{"formula": "Gd2NiO4", "sg": "I4/mmm", "xc": "r2SCAN+U", "total magnetic moment [μB per formula unit]": 0.00}
{"formula": "LuNiAs", "sg": "F-43m, #216", "xc": "r²SCAN", "total magnetic moment [μB per formula unit]": 0.00}
{"formula": "LuPt5Si", "sg": "P4/mmm", "xc": "r²SCAN", "total magnetic moment [μB per formula unit]": 0.00}
{"formula": "Mg2InGaI6", "sg": "P21/m, #11", "xc": "r2SCAN+rVV10", "total magnetic moment [μB per formula unit]": 0.00}
{"formula": "FePd2PtNi4", "sg": "Pm, #6", "xc": "r²SCAN", "remark": "another spin order may be lower", "total magnetic moment [μB per formula unit]": 7.51}
{"formula": "Pd20Te7", "sg": "R-3, #148", "xc": "r²SCAN", "total magnetic moment [μB per formula unit]": 0.00}
{"formula": "K6PbMgSc4S12", "sg": "P-1, #2", "xc": "HSE", "total magnetic moment [μB per formula unit]": 0.00}
{"formula": "MgPb3V2O9", "sg": "Cm, #8", "xc": "r²SCAN", "total magnetic moment [μB per formula unit]": 0.00}
{"formula": "Sr2Ni3Pt6B6", "sg": "P6/mmm, #191", "xc": "r²SCAN", "total magnetic moment [μB per formula unit]": 0.00}
{"formula": "Pd2HgIn", "sg": "Fm-3m, #225", "xc": "r²SCAN", "total magnetic moment [μB per formula unit]": 0.00}
{"formula": "LuAgSn", "sg": "P63mc, #186", "xc": "r²SCAN", "total magnetic moment [μB per formula unit]": 0.00}
{"formula": "Ba2Pd15Ag2", "sg": "R-3m, #166", "xc": "r²SCAN", "total magnetic moment [μB per formula unit]": 0.00}
{"formula": "Ba2CePuO6", "sg": "Fm-3m", "xc": "GGA-PBEsol", "remark": "another spin order may be lower", "total magnetic moment [μB per formula unit]": 4.0}
{"formula": "Ni3InGe2", "sg": "P6/mmm", "xc": "r²SCAN", "total magnetic moment [μB per formula unit]": 0.00}
{"formula": "VFeCoRu", "sg": "Pmmm", "xc": "r²SCAN", "total magnetic moment [μB per formula unit]": 5.57}
{"formula": "Fe5Sn2B", "sg": "I4/mcm", "xc": "r²SCAN", "total magnetic moment [μB per formula unit]": 12.46}